DFT results

NaZnSbS3 (P21/m) by HSE06 → theoretical E_gap 2.42 eV
Ti2RhIrAs2 (Pm) by r²SCAN → effective hole mass along a direction tilted 15° from the c axis 0.76 mₑ, hole eff. mass (15° from bc-plane normal) 0.80 mₑ, hole effective mass along b 0.83 mₑ
ZnHf2C, slab model of the (10-10) surface, about 8 Å thick (on the ordered crystal's own axes) by r²SCAN → density of states N(E) averaged over approximately E_F ± 0.2 eV 0.646 states/eV per atom
BaCl2(001)/rhombohedral Ga2O3(10-11) junction by r²SCAN+rVV10 with HSE06 band edges → ΔE_v (film relative to the substrate) 0.78 eV, ΔE_c (film relative to the substrate) 2.40 eV